Computed values

DFT (r2SCAN) predicts that Ba₃Sr [Immm, #71] has a volume of the conventional unit cell of 513.4 Å³, a number of formula units Z of 2 and a volume per atom of 64.18 Å³. r²SCAN+D3 predicts that phenacite-type Li₂O₄W has a volume of the conventional unit cell (hexagonal axes) of 1670 Å³ and a number of atoms in the cell of 126. PBE+D3(BJ) predicts that trigonal Se [P3₂21, #154] has a volume of the conventional unit cell of 72.58 Å³ and a number of atoms in the cell of 3. WC gives InN₂Sc [P3m1, #156] a volume of the conventional unit cell of 58.82 Å³ and a number of formula units Z of 1. SevenNet-l3i5 (machine-learned potential) gives GeHf₂O₈Si [Immm, #71] a volume of the conventional unit cell of 258.3 Å³, a number of formula units Z of 2 and a volume per atom of 10.76 Å³. rev-vdW-DF2 predicts that 1T-S₂Ti [P-3m1, #164] has a volume of the conventional unit cell (3 atoms) of 55.93 Å³. r²SCAN+rVV10 predicts that BaGe₂In₂ [P-3m1, #164] has a volume of the conventional unit cell (5 atoms) of 140.3 Å³. r²SCAN+U gives Fe₂O₁₂W₃ [Pc, #7] a volume of the conventional unit cell (34 atoms) of 472.9 Å³. r²SCAN+rVV10 gives AsCsSr [P4/nmm, #129] a volume of the conventional unit cell (Z = 2) of 242.9 Å³ and a volume per atom of 40.48 Å³. r²SCAN+rVV10 gives ClLuO [Pmmn, #59] a volume of the conventional unit cell (6 atoms) of 122.9 Å³. PET-OMat-S (machine-learned potential) predicts that LiMnS₄Zr [Imma, #74] (remark: doubtful: it relaxed to a cell whose proportions differ from the given one's by over 8%) has a volume of the conventional unit cell (Z = 4) of 573.0 Å³. DFT (PBE) gives FeNiPt [P3m1, #156] a volume of the conventional unit cell (3 atoms) of 39.42 Å³. r²SCAN+rVV10 gives Cu₂Sb₂Se₃ [P2₁/m, #11] a volume of the conventional unit cell of 344.7 Å³ and a number of formula units Z of 2. MACE-MPA-0 (machine-learned potential) gives MgN₂Ta [I4₁/amd, #141] a volume of the conventional unit cell (16 atoms) of 164.8 Å³ and a volume per atom of 10.30 Å³. DFT (r2SCAN) predicts that GdNbN2 [P63/mmc] has a volume of the conventional unit cell of 99.60 Å³, a number of formula units Z of 2 and a volume per atom of 12.45 Å³. DFT (r2SCAN) gives AlTi [R-3m, #166] a volume of the conventional unit cell (hexagonal axes) of 202.0 Å³ and a number of formula units Z of 6. DFT (r2SCAN) predicts that Cu₃S₂ [R32, #155] has a volume of the conventional unit cell (hexagonal axes, 15 atoms) of 226.8 Å³. DFT (r2SCAN) predicts that YHfZr2N4 [R3m] has a volume of the conventional unit cell (hexagonal axes) of 299.0 Å³ and a number of formula units Z of 3. PET-OMAD-S (machine-learned potential) predicts that AlY₂Zn [P4/mmm, #123] has a volume of the conventional unit cell of 89.04 Å³ and a number of atoms in the cell of 4. r²SCAN+SOC gives C₃Ge₂Si₃ [P3m1, #156] a volume of the conventional unit cell (8 atoms) of 103.2 Å³. r²SCAN+U+rVV10 predicts that Br₈MnPbSr₂ [P2/m, #10] has a volume of the conventional unit cell of 406.6 Å³ and a number of atoms in the cell of 12. MACE-MPA-0 (machine-learned potential) predicts that MgO₃Pt [P6₃22, #182] has a volume of the conventional unit cell of 117.0 Å³ and a number of formula units Z of 2. vdW-DF-cx predicts that Ga₂SeTe [P-3m1, #164] has a volume of the conventional unit cell of 220.9 Å³ and a number of atoms in the cell of 8. DFT (r2SCAN) gives Bi₂Pd₇Se₂ [C2/m, #12] a volume of the conventional unit cell (22 atoms) of 421.3 Å³. RPBE+D3 gives wurtzite SeZn a volume of the conventional unit cell (Z = 2) of 91.54 Å³ and a volume per atom of 22.89 Å³. PET-OMat-S (machine-learned potential) predicts that PbGe2Te3 [Cm] has a volume of the conventional unit cell of 376.6 Å³, a number of atoms in the cell of 12 and a volume per atom of 31.39 Å³. DFT (r2SCAN) gives CuO₅Se₂ [C2/c, #15] a volume of the conventional unit cell (32 atoms) of 456.0 Å³. DFT (r2SCAN) gives Ge₃La₃Ru₂ [C2/m, #12] a volume of the conventional unit cell of 378.1 Å³ and a number of atoms in the cell of 16. OFR2 gives AsGa₂In₂Sb₃ [P3m1, #156] a volume of the conventional unit cell of 238.6 Å³ and a number of atoms in the cell of 8. hybrid DFT (HSE06) predicts that BaO₉Sr₂Zr₃ [P4/mmm, #123] has a volume of the conventional unit cell (15 atoms) of 215.2 Å³. optPBE-vdW gives SrCdSi [P63/mmc] a volume of the conventional unit cell of 161.9 Å³, a number of atoms in the cell of 6 and a volume per atom of 26.98 Å³. DFT (r2SCAN) predicts that AgF₇Sr₂ [C2/c, #15] has a volume of the conventional unit cell of 574.0 Å³ and a number of atoms in the cell of 40.